Simulation summary

We ran revTPSS on the hafnium lead oxide HfPbO4 [I-4m2, No. 119] and found that its volume of the unit cell (12 atoms) is 183.6 Å³.
We ran r2SCAN on Sr5ZnIn2 intermetallic [Pbam, No. 55] and found that its conventional cell volume is 581.6 Å³ and its number of atoms in the cell is 16.